First-principles data

When NaLaNiCuAs$_2$ (P3m1) ((1,1) superlattice) is calculated with r2SCAN, the volumetric mass density is 5.901 g/cm3, the average nearest-neighbor distance is 2.621 angstrom, the a-axis lattice constant is 4.103 angstrom, the length of lattice vector c is 8.377 angstrom, the mean Na–neighbor distance (12 nearest neighbors) is 3.157 angstrom and the mean La–neighbor distance (12 nearest neighbors) is 3.167 angstrom.
We ran r2SCAN+U on ZnNiGeO$_4$ (P4$_1$22) and found that its volumetric mass density is 6.06 g/cm3 and its ΔE vs. competing phases is -27 meV/atom.
When Zn$_2$SeTe (I$\bar{4}$2d) is calculated with r2SCAN, the volumetric mass density is 5.490 g/cm3, the average nearest-neighbor distance is 2.511 angstrom, the a-axis lattice constant is 5.889 angstrom, the length of lattice vector c is 11.77 angstrom and the minimum pair distance r$_{min}$ around Zn sites is 2.471 angstrom.
We ran PBEsol on LiCu$_2$Si (Fm$\bar{3}$m) and found that its volumetric mass density is 5.88 g/cm3, its ΔE vs. competing phases is -6 meV/atom and its N(E$_F$) is 0.22 per eV per atom.
When ZrMoMn (Cmcm) is calculated with r2SCAN, the volumetric mass density is 7.89 g/cm3, the ΔE vs. competing phases is 52 meV/atom, the crystal binding energy relative to isolated atoms is 4.95 eV per atom and the N(E$_F$) is 0.75 per eV per atom.
We ran r2SCAN on Ca$_3$Zn$_2$O$_5$ (Pmn2$_1$) and found that its volumetric mass density is 4.21 g/cm3 and its crystal binding energy relative to isolated atoms is 4.89 eV per atom.
We ran r2SCAN+rVV10 on a-Al$_2$O$_3$–Y$_2$O$_3$–SiO$_2$–B$_2$O$_3$ (46.2 mol% Al$_2$O$_3$, 20.5 mol% Y$_2$O$_3$, 29.1 mol% SiO$_2$, 4.3 mol% B$_2$O$_3$) (remark: a learned potential made the glass) and found that its specific mass is 3.54 g/cm3.
We ran r2SCAN+rVV10 on a-In$_2$O$_3$–MgO–Al$_2$O$_3$ (57.6 mol% In$_2$O$_3$, 30.5 mol% MgO, 11.9 mol% Al$_2$O$_3$) (remark: a learned potential made the glass) and found that its gravimetric density is 5.866 g/cm3, its Young modulus is 115.318 GPa, its avg. CN of cations is 5.205, its avg. bond length is 2.089 angstrom and its formation energy per atom is -2.152 eV per atom.
We ran r2SCAN on GaNbO4 (C2/m) and found that its volumetric mass density is 5.03 g/cm3, its ΔE vs. competing phases is -11 meV/atom and its crystal binding energy relative to isolated atoms is 5.97 eV per atom.
We ran PBEsol on Nb$_4$CuSi (P4/mcc) and found that its volumetric mass density is 8.10 g/cm3, its ΔE vs. competing phases is 59 meV/atom and its N(E$_F$) is 0.90 per eV per atom.
We ran r2SCAN on Ba$_2$Ac$_2$O$_4$IBr (Amm2) and found that its volumetric mass density is 6.254 g/cm3, its average nearest-neighbor distance is 2.724 angstrom, its a-axis lattice constant is 6.117 angstrom, its unit cell dimension b is 6.117 angstrom, its length of lattice vector c is 14.19 angstrom and its mean I–neighbor distance (22 nearest neighbors) is 4.128 angstrom.
When CaMoO3 (P-1) is calculated with r2SCAN, the volumetric mass density is 4.94 g/cm3, the ΔE vs. competing phases is 127 meV/atom and the crystal binding energy relative to isolated atoms is 5.77 eV per atom. Experiment gives CaMoO3 (perovskite type, Pnma) a density of 5.171 g/cm³ (X-ray cell volume).
When a-Ge$_{39}$Sb$_{28}$Te$_{33}$ (at.%) is calculated with r2SCAN+rVV10 (remark: a learned potential made the glass), the gravimetric density is 5.697 g/cm3, the Young modulus is 33.430 GPa, the average coordination number is 3.163, the avg. bond length is 2.720 angstrom and the formation energy per atom is 0.096 eV per atom.
We ran r2SCAN on Sc$_2$NS (P6$_3$/mmc) and found that its volumetric mass density is 3.93 g/cm3, its ΔE vs. competing phases is 34 meV/atom, its crystal binding energy relative to isolated atoms is 6.05 eV per atom and its N(E$_F$) is 0.42 per eV per atom.
When Ta$_8$NiPt$_3$ (P422) is calculated with r2SCAN, the volumetric mass density is 16.97 g/cm3, the average nearest-neighbor distance is 2.623 angstrom, the a-axis lattice constant is 6.346 angstrom, the length of lattice vector c is 5.081 angstrom, the mean Ni–neighbor distance (10 nearest neighbors) is 2.640 angstrom and the mean Pt–neighbor distance (10 nearest neighbors) is 2.693 angstrom.
When Ga2HfO5 (P2/m) is calculated with r2SCAN, the volumetric mass density is 6.94 g/cm3, the ΔE vs. competing phases is 42 meV/atom and the crystal binding energy relative to isolated atoms is 5.97 eV per atom.
When BiB$_7$O$_{12}$ (P1) is calculated with r2SCAN, the volumetric mass density is 3.40 g/cm3, the ΔE vs. competing phases is 46 meV/atom and the crystal binding energy relative to isolated atoms is 6.37 eV per atom.
When GaIrSe3 (P-3m1) is calculated with r2SCAN+rVV10, the volumetric mass density is 7.51 g/cm3, the ΔE vs. competing phases is 47 meV/atom, the crystal binding energy relative to isolated atoms is 4.24 eV per atom and the N(E$_F$) is 0.11 per eV per atom.
When a-Ga$_{12}$Ge$_7$Te$_{81}$ (at.%) is calculated with a learned potential, the specific mass is 5.470 g/cm3, the number density of atoms is 28.201 atoms/nm³ and the average coordination number is 2.623.
We ran r2SCAN on La$_4$AsS$_3$ (I4/mmm) and found that its volumetric mass density is 5.67 g/cm3, its ΔE vs. competing phases is 3 meV/atom, its crystal binding energy relative to isolated atoms is 5.73 eV per atom and its N(E$_F$) is 0.49 per eV per atom.
We ran r2SCAN on ThAgSbO (P4/nmm) and found that its volumetric mass density is 9.65 g/cm3, its ΔE vs. competing phases is 24 meV/atom and its crystal binding energy relative to isolated atoms is 5.45 eV per atom.
When Sc3WN5 (P-1) is calculated with r2SCAN, the volumetric mass density is 5.99 g/cm3 and the crystal binding energy relative to isolated atoms is 6.45 eV per atom.
When BaSb2O(BO3)2 (P21/m) (no spin) is calculated with r2SCAN, the volumetric mass density is 4.10 g/cm3 and the crystal binding energy relative to isolated atoms is 5.52 eV per atom.
We ran r2SCAN on Sr$_2$SeF$_2$ (I4/mmm) and found that its volumetric mass density is 4.694 g/cm3, its average nearest-neighbor distance is 2.640 angstrom, its a-axis lattice constant is 3.990 angstrom, its length of lattice vector c is 12.98 angstrom and its average of the 4 shortest interatomic distances from the Sr site is 2.463 angstrom.